DFT results

Ga4Sb3P (P-43m), uniaxial [111] strain of -3% / LAK / energy relative to the unstrained structure 8.642 meV atom⁻¹ / stress along the uniaxial loading direction (positive for tension) -3.376 GPa
PtTe2 (P-3m1), uniaxial strain ∥ [11-20]: +1%, transverse dimensions constant / DFT (LDA) / mean density of states in a window of roughly ±0.2 eV centred on EF 0.425 states/eV per atom / average band velocity magnitude at EF 5.972 10⁵ m/s / energy relative to the unstrained structure 1.181 meV atom⁻¹ / stress along the uniaxial loading direction (positive for tension) 1.560 GPa
K2RaU2O7 (I4/mmm) / r2SCAN+U / E_above_hull 0.0 meV atom⁻¹ / density 6.90 g/cm³
Li2GdYF8 (I-4) / DFT-r2SCAN / E_above_hull 2 meV atom⁻¹ / atomization energy per atom 5.55 eV atom⁻¹ / density 4.70 g/cm³
Sn5SSe9 (P3m1) / rVV10 / Voigt–Reuss–Hill shear modulus 17.02 GPa / Hill-averaged Young's modulus 43.94 GPa / C11 93.50 GPa / C12 28.50 GPa / C13 20.74 GPa
AgZnGaSe3 (Cm) / DFT-HSE06 (remark: without LO-TO splitting) / highest Γ-point phonon frequency 269 1/cm
Ta4Ir5In (Pmmm) / DFT-r2SCAN / number of electrons in occupied 5d states per Ta atom 3.9 / mean energy of the filled tantalum 5d states measured from the Fermi level -3.09 eV / number of electrons in occupied 5d states per Ir atom 7.9 / mean energy of the filled iridium 5d states measured from the Fermi level -3.36 eV / number of electrons in occupied 5s states per In atom 1.0 / mean energy of the filled indium 5s states measured from the Fermi level -7.14 eV
Ag2HgGeSeS3 (Cm) / DFT-r2SCAN / effective hole mass parallel to b 0.47 m_e / effective mass of holes at 16° to the ab-plane normal 1.6 m_e / effective mass of holes at 16° to the a-axis 2.8 m_e
ReB (P-6m2), (11-21) slab / DFT-PBEsol / electron work function 4.33 eV
LaRh3Si2 (Imma), dilute As dopant / DFT-r2SCAN (remark: it replaces Si; with a chemical potential of -2.19 eV for the replaced atom) / heat of solution with respect to the pure elemental solute -1.46 eV
rutile GeO2, Hf diffusing interstitially, charge state +2 / DFT-r2SCAN (remark: At the lowest form or the saddle a carrier is only weakly bound, and spreads over much of the supercell) / migration barrier within the (0 0 1) plane 2.86 eV / upper limit on E_mig for 3D diffusion 3.15 eV
D019 TiCo3 (P63/mmc) / DFT-r2SCAN / maximum local moment m_max 1.44 Bohr magnetons / saturation magnetisation μ_0M_s 0.80 T / magnitude of the spin polarization at the Fermi level 80 %